compound & symmetry & functional & theoretical VBM–CBM gap [eV] \\
\hline
AuScS$_{2}$ & R$\bar{3}$m & G0W0 with spin-orbit coupling & 2.43 \\